SnGe (P3m1) was studied in r2SCAN-L, where its unit cell volume equals 176.9 Å³, its number of formula units Z equals 3 and its volume per atom equals 29.49 Å³. Na₂FeAlF₇ (Imma) was studied in PBE+U, where its unit cell volume equals 563.2 Å³ and its number of atoms in the cell equals 44.